Crystal, Space group, Functional, Width of the hyperbolic region [eV], Average interband dielectric loss factor ε″ over the 800–2500 nm band
NbW2Mo, Immm, r2SCAN, 0.00, 32
V5RhGe2, P-4m2, r2SCAN, 0.00, 51
Cu3Mg3Rh2, "Pmmm, orthorhombic", r2SCAN, 0.00, 37
CuMgPdSr, "R3m, rhombohedral", r2SCAN, 0.00, 32
Au2InSrZn2, "P-3m1, trigonal", r2SCAN, 0.34, 22
PtRh6, "C2/m, monoclinic", r2SCAN, 0.00, 62
Au4Ba2InSn3, "P-4m2, tetragonal", r2SCAN, 0.00, 25
Ca2Ni3PtSi4, "P-4m2, tetragonal", r2SCAN, 0.00, 41
IrPd2Zr3, "Cmmm, orthorhombic", r2SCAN, 0.00, 48
Ba3Ga9Pd2, "Immm, orthorhombic", r2SCAN, 0.00, 33
Ag9Ca2Sn, "R-3m, rhombohedral", r2SCAN, 0.00, 47
Ga2Pd4Y3, "C2/m, monoclinic", r2SCAN, 0.00, 44
AlLaZn, "Imma, orthorhombic", r2SCAN, 0.00, 47
Au4InZn3, "Pmma, orthorhombic", r2SCAN, 0.00, 29
Ag7SnZn5, "Imm2, orthorhombic", r2SCAN, 0.00, 66
AuBa2In4Pt, "Amm2, orthorhombic", r2SCAN, 0.00, 29
CaSr4Te8Y3, "R-3m, rhombohedral", r²SCAN+rVV10, 0.00, 2.3
Ga5In3, "P4/mmm, tetragonal", r2SCAN, 0.00, 89
SrIrZn2Ga, P4/mmm, r2SCAN, 0.00, 2.0
AgAl2MgZn, "I4mm, tetragonal", r2SCAN, 0.10, 36
InNi2Sn, "Pmm2, orthorhombic", r2SCAN, 0.00, 32
Ba2GaZn4, "P21/m, monoclinic", r2SCAN, 0.00, 34
Cu2PdSr2, "C2/c, monoclinic", r2SCAN, 0.00, 29
CuLa2PtZn4, "Amm2, orthorhombic", r2SCAN, 0.00, 38